DFT results

- yttrium vanadium oxide YVO3 (space group C2/c, #15): r2SCAN+U Y RMS displacement per axis at 298 K 0.071 Å, V RMS displacement per axis at 298 K 0.059 Å, O RMS displacement per axis at 298 K 0.079 Å